r2SCAN meta-GGA gives Ca2Pt4ZnGe3 (P-4m2) an energy above hull of 0.0 meV/atom, a cohesive energy of 4.84 eV/atom, a states at Fermi level of 0.50 per eV per atom, an unenhanced Sommerfeld coefficient of 11.8 mJ/(mol K²), a density of 10.21 g/cm³ and a formation energy with spin-orbit coupling of -0.823 eV/atom.
r2SCAN meta-GGA gives SrAu2Sn2 (P4/nmm) an energy above hull of 0.0 meV/atom, a cohesive energy of 3.62 eV/atom, a states at Fermi level of 0.36 per eV per atom, an unenhanced Sommerfeld coefficient of 4.25 mJ/(mol K²), a density of 9.48 g/cm³ and a formation energy with spin-orbit coupling of -0.595 eV/atom.
r2SCAN meta-GGA gives Ni3IrSb8 (P2/m) an energy above hull of 29 meV/atom, a cohesive energy of 3.70 eV/atom, a states at Fermi level of 0.35 per eV per atom, an unenhanced Sommerfeld coefficient of 9.8 mJ/(mol K²), a density of 8.61 g/cm³ and a formation energy with spin-orbit coupling of -0.241 eV/atom.
r2SCAN meta-GGA gives Y2Fe3Al (P63/mmc) an energy above hull of 53 meV/atom, a cohesive energy of 4.43 eV/atom, a states at Fermi level of 0.66 per eV per atom, an unenhanced Sommerfeld coefficient of 9.36 mJ/(mol K²) and a density of 5.87 g/cm³.